| compound | space group | case | functional | result |
|---|---|---|---|---|
| Ge2Si3Sn | I-4m2 | - | AM05 | mean atomic volume 23.3 A^3/atom |
| C10H12CdN4O4 | P-1 | N-site vacancy, crystallographic site 2i, (x, y, z) = (0.23, 0.12, 0.24) | hybrid DFT (HSE06) | (1+/0) defect level above the top of the valence band 0.73 eV; (1+/0) defect level below the bottom of the conduction band 4.20 eV; (0/1-) defect level above the top of the valence band 2.51 eV; (0/1-) defect level below the bottom of the conduction band 2.42 eV |